Simulation summary

## NiTa (P4/nmm, No. 129)
GGA-PBEsol results
unit cell volume (Z = 2): 56.28 Å³
volume per atom: 14.07 Å³

## GaLa3 (Pm-3m, No. 221)
GGA-PBEsol results
unit cell volume: 113.0 Å³
number of atoms in the cell: 4

## Al4As3Sb (Pmm2, No. 25)
GFN1-xTB (tight binding) results
unit cell volume: 180.1 Å³
number of formula units Z: 1

## Fe2DySi2 (I4/mmm, No. 139)
r²SCAN results
unit cell volume: 155.1 Å³
number of atoms in the cell: 10

## CuMoAsS (R3m, No. 160)
r²SCAN+rVV10 results
unit cell volume (hexagonal axes): 195.7 Å³
number of formula units Z: 3

## TiBiO3 (R3m, No. 160)
GGA-PBE results
unit cell volume (hexagonal axes): 194.2 Å³
number of formula units Z: 3
volume per atom: 12.95 Å³

## BaPtP2O8 (C2/m, No. 12)
r²SCAN+rVV10 results
unit cell volume: 318.0 Å³
number of atoms in the cell: 24
volume per atom: 13.25 Å³

## SnSe2 (Pa-3)
HISS results
unit cell volume: 356.0 Å³
number of atoms in the cell: 12

## SbTiO3 (R3m, No. 160)
MACE-MPA-0 (machine-learned potential) results
unit cell volume (hexagonal axes): 207.8 Å³
number of atoms in the cell: 15
volume per atom: 13.86 Å³

## Pd8Bi2As (C2/m)
r²SCAN results
unit cell volume: 376.4 Å³
number of formula units Z: 2

## Al4Cu3Mn (P4/mmm, No. 123)
SevenNet-l3i5 (machine-learned potential) results
unit cell volume (8 atoms): 106.5 Å³

## Ni3ZnC (Pm-3m)
PET-OMat-S (machine-learned potential) results
unit cell volume (Z = 1): 53.22 Å³

## Co8Ba8O23 (P1, No. 1)
r²SCAN+U results
unit cell volume (Z = 1): 535.5 Å³

## CoSbP2O8 (P-1, No. 2)
r²SCAN+U+rVV10 results
unit cell volume: 580.3 Å³
number of atoms in the cell: 48
volume per atom: 12.09 Å³

## ordered Sc0.25In0.75N (Pm-3m, No. 221)
MACE-MPA-0+D3(BJ) (machine-learned potential) results
unit cell volume: 98.97 Å³
number of atoms in the cell: 8
volume per atom: 12.37 Å³

## Cd3BeS2Se2 (R3m, No. 160)
GGA-PBEsol results
unit cell volume (hexagonal axes): 455.6 Å³
number of formula units Z: 3